DFT results

formula, symmetry, theory, result
C10H15CuN3O4, P-1, r2SCAN+rVV10, energy offset ΔE to the next same-spin valence band 0.20 eV
monoclinic Ni3In4, "C2/m, #12", DFT (r2SCAN), volumetric mass density 8.43 g/cm³; energy above the lowest-energy combination of other phases 89 meV per atom; crystal binding energy relative to isolated atoms 3.50 eV atom⁻¹; density of states at the Fermi level 0.48 per eV per atom